{"compound": "C₃Ta₂V", "space_group": "Immm, No. 71", "method": "PBEsol", "volume of the unit cell [Å³]": 123.7, "number of atoms in the cell": 12}
{"compound": "Pt2CuAl", "space_group": "P4/mmm", "method": "EAM (force field)", "remark": "doubtful: it relaxed to a cell whose proportions differ from the given one's by over 8%", "volume of the unit cell [Å³]": 55.98, "number of formula units Z": 1, "volume per atom [Å³]": 13.99}
{"compound": "Ag₇Mg₁₂Sr₂", "space_group": "P6̄, No. 174", "method": "r2SCAN+rVV10", "volume of the unit cell (Z = 1) [Å³]": 467.9}
{"compound": "NiPt₃", "space_group": "Imm2, No. 44", "method": "r2SCAN", "volume of the unit cell (8 atoms) [Å³]": 116.0}
{"compound": "InP₆Sc₂Y₃", "space_group": "P3m1, No. 156", "method": "PBEsol", "volume of the unit cell [Å³]": 245.3, "number of formula units Z": 1}
{"compound": "GaHfPt₂", "space_group": "Cmcm, No. 63", "method": "r2SCAN", "volume of the unit cell (Z = 4) [Å³]": 265.6}
{"compound": "Th8Cd3Cu", "space_group": "P422", "method": "r2SCAN", "volume of the unit cell (Z = 1) [Å³]": 344.2}
{"compound": "Pt₃Sb₅Ti", "space_group": "P1, No. 1", "method": "r2SCAN+rVV10", "volume of the unit cell (Z = 8) [Å³]": 1577}
{"compound": "Heusler Cu₂InSc", "space_group": "Fm3̄m, No. 225", "method": "HSE06", "volume of the unit cell (Z = 4) [Å³]": 262.7}
{"compound": "Eu2SF2", "space_group": "P-3m1", "method": "r2SCAN", "volume of the unit cell (5 atoms) [Å³]": 99.85}
{"compound": "Br₆Cs₂RbY", "space_group": "Fm3̄m, No. 225", "method": "r2SCAN+rVV10", "volume of the unit cell (40 atoms) [Å³]": 1672}
{"compound": "Ca4Ga5As", "space_group": "P3m1", "method": "r2SCAN", "volume of the unit cell (Z = 8) [Å³]": 1836}
{"compound": "Ce₂O₉Ta₅", "space_group": "P4/mmm, No. 123", "method": "PBE", "volume of the unit cell (Z = 1) [Å³]": 209.1}
{"compound": "SSe₃Zr₂", "space_group": "C2, No. 5", "method": "PBEsol", "volume of the unit cell [Å³]": 738.3, "number of formula units Z": 4}
{"compound": "Nb4Ga3Al", "space_group": "Pmmm", "method": "RPBE", "volume of the unit cell [Å³]": 137.4, "number of formula units Z": 1}
{"compound": "NdTiTe3", "space_group": "P21/m", "method": "r2SCAN+rVV10", "volume of the unit cell (20 atoms) [Å³]": 581.4}
{"compound": "Ag₇KRh₈S₁₆", "space_group": "Cm, No. 8", "method": "r2SCAN", "volume of the unit cell [Å³]": 1244, "number of formula units Z": 2}
{"compound": "BeCdMg₄S₃Te₃", "space_group": "Cm, No. 8", "method": "WC", "volume of the unit cell (Z = 2) [Å³]": 616.3, "volume per atom [Å³]": 25.68}
{"compound": "In₃O₂Y₇", "space_group": "I4/mmm, No. 139", "method": "r2SCAN", "volume of the unit cell [Å³]": 569.5, "number of atoms in the cell": 24}
{"compound": "C₂₀H₂₈S₄", "space_group": "P1̄, No. 2", "method": "rVV10", "remark": "doubtful: the cell isn't fully relaxed", "volume of the unit cell (Z = 1) [Å³]": 479.1, "volume per atom [Å³]": 9.213}
{"compound": "AsClSe", "space_group": "P2₁/m, No. 11", "method": "vdW-DF3-opt2", "volume of the unit cell [Å³]": 146.7, "number of formula units Z": 2, "volume per atom [Å³]": 24.44}
{"compound": "trigonal selenium", "space_group": "P3₁21, No. 152", "method": "LDA", "remark": "doubtful: it relaxed to a cell whose proportions differ from the given one's by over 8%", "volume of the unit cell [Å³]": 68.83, "number of atoms in the cell": 3}
{"compound": "anatase titanium dioxide", "space_group": "I4₁/amd, No. 141", "method": "r2SCANh", "volume of the unit cell [Å³]": 135.6, "number of formula units Z": 4}
{"compound": "Co₃FeNi₃Pt", "space_group": "P4mm, No. 99", "method": "PET-OMat-S (machine-learned potential)", "volume of the unit cell (Z = 1) [Å³]": 92.80, "volume per atom [Å³]": 11.60}